Simulation summary

Calculations on orthorhombic Re2WZrN6 (space group No. 63) (temperature: 300) with Boltzmann equation in r2SCAN yield a mean phonon thermal conductivity at 300 K calculated with the r2SCAN functional of 30.9 W m⁻¹ K⁻¹, a smallest eigenvalue of the κL tensor at 300 K (r2SCAN-BTE) of 10.46 W m⁻¹ K⁻¹, a r2SCAN Boltzmann-transport lattice thermal conductivity anisotropy (highest/lowest direction) at 300 K of 4.09, a ⟨Γ/ω⟩ (phonon BTE, r2SCAN, 300 K) of 0.37 % and a proportion of κL due to wave-like phonon tunnelling at 300 K (Boltzmann equation, r2SCAN) of 0.57 %.
With Boltzmann equation in r2SCAN, we obtain for ZnGa2GeP4 (space group I-4) (temperature: 300) a mean phonon thermal conductivity at 300 K calculated with the r2SCAN functional of 60.1 W m⁻¹ K⁻¹, a smallest eigenvalue of the κL tensor at 300 K (r2SCAN-BTE) of 56.14 W m⁻¹ K⁻¹, a r2SCAN Boltzmann-transport lattice thermal conductivity anisotropy (highest/lowest direction) at 300 K of 1.11, a ⟨Γ/ω⟩ (phonon BTE, r2SCAN, 300 K) of 0.59 % and a proportion of κL due to wave-like phonon tunnelling at 300 K (Boltzmann equation, r2SCAN) of 0.25 %.